DFT results

Calculations on MnNi<sub>6</sub>Al in P4/mmm with DFT (PBEsol) yield a total magnetic moment of 4.82 μB/formula unit. Calculations on Rb2TeO3 in C2/m with r2SCAN+rVV10 yield a total magnetic moment of 0.00 μB/formula unit. With r2SCAN+D3, we obtain for monoclinic tungsten dioxide in P2<sub>1</sub>/c a total magnetic moment of 0.00 μB/formula unit. With DFT (PBE), we obtain for Fe<sub>2</sub>PtPd<sub>3</sub>Ni<sub>2</sub> in Amm2 (remark: another spin order may be lower) a total magnetic moment of 9.23 μB/formula unit. Calculations on Ag<sub>2</sub>Si<sub>2</sub>O<sub>5</sub> in Pc with DFT (r2SCAN) yield a total magnetic moment of 0.00 μB/formula unit. With r2SCAN+rVV10, we obtain for Li<sub>2</sub>Sr<sub>2</sub>Ca<sub>2</sub>Ge<sub>2</sub>Te<sub>4</sub>Se<sub>3</sub> in Cm a total magnetic moment of 0.00 μB/formula unit. Calculations on CePt in Cmcm with AM05 yield a total magnetic moment of 0.41 μB/formula unit. With DFT (r2SCAN), we obtain for Tc<sub>2</sub>Rh<sub>3</sub> in R-3m a total magnetic moment of 0.00 μB/formula unit.